DFT results

- Pd3B (P6322): r2SCAN resistivity times mean free path along worst axis 12.9 ×10⁻¹⁶ Ω m²